Q: What does r2SCAN give for Ba₂Sr₃Pd (C2/m, monoclinic)?
A: The cell volume (Z = 2) is 613.2 Å³.

Q: What does HSE06 give for HfZrZnIn (P4mm, tetragonal)?
A: The cell volume (4 atoms) is 79.89 Å³ and the volume per atom is 19.97 Å³.

Q: What does Stillinger-Weber (force field) give for Zn₂SSe (Cm, monoclinic)?
A: The cell volume is 343.0 Å³, the number of formula units Z is 4 and the volume per atom is 21.44 Å³.

Q: What does r2SCAN give for LaAg₄Ga₂ (Cmmm, orthorhombic)?
A: The cell volume (14 atoms) is 280.6 Å³.

Q: What does PET-MAD-S 1.6+D3(BJ) (machine-learned potential) give for In₂S₃ (R3̄c, rhombohedral)?
A: The cell volume (hexagonal axes, Z = 6) is 658.3 Å³ and the volume per atom is 21.94 Å³.

Task: estimate the PET-MAD-S 1.6 (machine-learned potential) result for Al₄GeSb₂Se (I4̄2m, tetragonal).
Answer: cell volume (Z = 2) 423.7 Å³

Q: What does r2SCAN give for NaEuS₂ (R3̄m, rhombohedral)?
A: The cell volume (hexagonal axes, 12 atoms) is 285.7 Å³.

Q: What does r2SCAN give for Sr₄ZnTi₃O₁₂ (Im3̄m, cubic)?
A: The cell volume is 482.0 Å³ and the number of formula units Z is 2.

Task: estimate the r2SCAN result for γ-Ge3N4 (Fd-3m).
Answer: cell volume 554.4 Å³, number of atoms in the cell 56 and volume per atom 9.900 Å³

Task: estimate the LDA result for AuBS2 (I-42d).
Answer: cell volume (16 atoms) 244.9 Å³

Task: estimate the r2SCAN+rVV10 result for YC₃N₅ (P2₁/c, monoclinic).
Answer: cell volume (36 atoms) 352.4 Å³

Task: estimate the r2SCAN result for PtNiZn3 (C2/c).
Answer: cell volume 262.6 Å³, number of atoms in the cell 20 and volume per atom 13.13 Å³

Q: What does r2SCAN+D3(BJ)-ATM give for C₁₀H₈P₃O₆V (C2, monoclinic)?
A: The cell volume is 658.4 Å³, the number of formula units Z is 2 and the volume per atom is 11.76 Å³.

Q: What does HSE06 give for Pb2SnSeTe2 (Imm2)?
A: The cell volume is 386.2 Å³ and the number of atoms in the cell is 12.

Q: What does r2SCAN give for SrLa2Ag3Au3 (P-62m)?
A: The cell volume is 224.0 Å³, the number of atoms in the cell is 9 and the volume per atom is 24.89 Å³.

Q: What does PBE give for Zn₂InPO₂ (I4/mmm, tetragonal)?
A: The cell volume is 185.5 Å³, the number of formula units Z is 2 and the volume per atom is 15.46 Å³.

Q: What does PET-OMat-S (machine-learned potential) give for ThFe2H2 (P6/mmm)?
A: The cell volume is 58.05 Å³ and the number of formula units Z is 1.

Q: What does PBE give for ZrNi₂S (P6₃/mmc, hexagonal)?
A: The cell volume is 111.4 Å³ and the number of formula units Z is 2.

Task: estimate the r2SCAN result for Rh4InSn3 (R3).
Answer: cell volume (hexagonal axes, Z = 3) 410.4 Å³

Q: What does r2SCAN give for Mo₃Ag (P2/m, monoclinic)?
A: The cell volume is 63.93 Å³ and the number of atoms in the cell is 4.

Q: What does r2SCAN give for IrF₃ (R3̄c, rhombohedral)?
A: The cell volume (hexagonal axes, Z = 6) is 291.7 Å³ and the volume per atom is 12.16 Å³.

Task: estimate the PBEsol result for Chevrel-phase SnMo₆S₈.
Answer: cell volume (hexagonal axes) 806.0 Å³ and number of atoms in the cell 45

Task: estimate the r2SCAN+rVV10 result for K₂MgAu₂ (Immm, orthorhombic).
Answer: cell volume (Z = 2) 280.8 Å³

Task: estimate the PBEsol result for Fe₅Co₄Ni (P4/mmm, tetragonal).
Answer: cell volume 109.8 Å³ and number of atoms in the cell 10